Q: What does r2SCAN+rVV10 give for SrTe2 in C2/c?
A: The E_hull is 69 meV/atom, the E_coh is 3.61 eV atom⁻¹, the density is 5.25 g cm⁻³ and the formation energy per atom including spin-orbit coupling is -1.284 eV atom⁻¹.